Task: estimate the r²SCAN result for Cu6La2Sr2Ba2O13 [Fmm2, orthorhombic].
Answer: T_N 199 K, T_MFA 352 K, Curie–Weiss θ -308 K, bandwidth of the spin-wave dispersion 412 meV, spin-wave velocity along the fastest direction 140 km s⁻¹ and minimum spin-wave velocity 19 km s⁻¹

Task: estimate the r²SCAN result for SnNb4B2P [P-6m2, hexagonal].
Answer: occupation n_2p per B atom 2.4, occupied B 2p band center relative to the Fermi level -3.08 eV, occupation n_3p per P atom 3.5 and occupied P 3p band center relative to the Fermi level -3.91 eV

Task: estimate the r2SCAN shifted to the HSE06 gap result for TcCa2KN4 [Pmn21, orthorhombic].
Answer: refractive index along the a axis at 589 nm 2.46, n (E ∥ b, λ = 589 nm) 2.43 and refractive index for 589 nm light polarised parallel to the c-axis 2.40

Task: estimate the phonons at Γ and the response to a field (r2SCAN+rVV10) result for ZnPbTe2 [R3m, rhombohedral] (temperature: 600, bands: hse06, carriers: holes, doping: 19).
Answer: static dielectric constant used in AMSET 17.2 and effective phonon energy for polar optical scattering 13 meV

Task: estimate the r2SCAN+U result for TiMgCsF6 [Imma, orthorhombic].
Answer: effective valence band density of states (300 K) 2.4e+21 cm⁻³ and E(VB) − E(VB−1) in the spin channel of the valence-band maximum 0.00 eV

Task: estimate the r²SCAN result for NiGe [I41/amd, tetragonal].
Answer: resistivity–mean free path product in the basal plane 7.548 10⁻¹⁶ Ω m² and ρ_0 × λ (∥ c) 8.426 10⁻¹⁶ Ω m²

Task: estimate the a learned potential (on structures that it relaxed and DFT didn't) result for VAlCa2O6 [P21/c, monoclinic] (ion: H, by: interstitial, directions: 3).
Answer: MLIP hydrogen interstitial migration energy for three-dimensional diffusion 0.46 eV

Task: estimate the HSE result for a-Si–Y–O–N (29.5 at.% Si, 6.5 at.% Y, 54.4 at.% O and 9.6 at.% N) (remark: a learned potential made the glass).
Answer: calculated band gap E_g including band-tail states 4.921 eV

Q: What does r²SCAN give for CoNi3Al4 [P4/mmm]?
A: The Curie–Weiss θ is 166 K.

Q: What does GGA-PBEsol give for TiTlAuAg2S4 [P-42m, tetragonal]?
A: The calculated band gap is 1.2 eV.

Task: estimate the PBEsol+DMFT result for CuAg2NiO4 [P2/m, monoclinic].
Answer: largest long-lived d-shell local moment in the paramagnetic state 1.766 μ_B and max. instantaneous d moment 1.828 μ_B

Task: estimate the r2SCAN with HSE06 band edges result for Ba on Rb's site in RbAlSiO4 [Pna21] (remark: further charges may be stable).
Answer: number of unpaired electrons (q = +1) 0.00 and number of unpaired electrons (q = 0) 1

Task: estimate the r²SCAN result for Ni2B [C2/m, monoclinic].
Answer: spectral width of the indefinite-permittivity range 0.00 eV and avg. Im ε_inter for λ from 800 to 2500 nm 42

Q: What does r²SCAN give for AlPtLi2 (331) [F-43m, cubic]?
A: The surface energy is 1.1 J m⁻².

Task: estimate the r²SCAN result for AgCu2Pd2Y [Imm2, orthorhombic].
Answer: K_0 131 GPa

Q: What does r2SCAN shifted to the HSE06 gap give for Mg2NaKP2 [P4mm, tetragonal]?
A: The long-wavelength index of refraction is 2.48, the high-frequency dielectric constant is 6.13, the refractive index n (λ = 589 nm) is 2.78, the long-wavelength refractive-index anisotropy is 0.028, the birefringence at 589 nm is 0.084 and the direct absorption onset at α = 1 μm⁻¹ is 2.22 eV.